DFT results

crystal	space group	method	result
Cd2HgZn3S6	P3m1	DFT-PBE	volume of the unit cell (Z = 1) 280.4 Å³
Ba2Ir3Sn4Zn	P-4m2, #115	DFT (r2SCAN)	volume of the unit cell 238.3 Å³; number of atoms in the cell 10; volume per atom 23.83 Å³
gallium antimonide (GaSb)	-	DFT-PBE	volume of the unit cell 240.4 Å³; number of atoms in the cell 8
Nb2Te3	C2/m, #12	DFT-PBEsol	volume of the unit cell (Z = 4) 469.3 Å³
Ti2HgC2	P4mm	DFT-PBE	volume of the unit cell 86.29 Å³; number of formula units Z 1; volume per atom 17.26 Å³
Br4Cs2Pb	C2/m, #12	DFT (r2SCAN)	volume of the unit cell (Z = 2) 565.6 Å³
Ge2Se3	R-3m, #166	vdW-DF-cx	volume of the unit cell (hexagonal axes, Z = 3) 326.1 Å³
Hf2Ni2Sn	Cmmm, #65	hybrid DFT (HSE06)	volume of the unit cell 172.1 Å³; number of atoms in the cell 10
Li2W3	I4/mmm, #139	hybrid DFT (HSE06)	volume of the unit cell (10 atoms) 157.9 Å³
InVO4	Pnc2	DFT-PBEsol	volume of the unit cell 135.9 Å³; number of formula units Z 2
BiCs2F6Rb	Fm-3m, #225	PET-MAD-S 1.6 (machine-learned potential)	volume of the unit cell 942.2 Å³; number of atoms in the cell 40
Co3RhTi4	P4/mmm, #123	DFT-PBEsol	volume of the unit cell (Z = 1) 104.5 Å³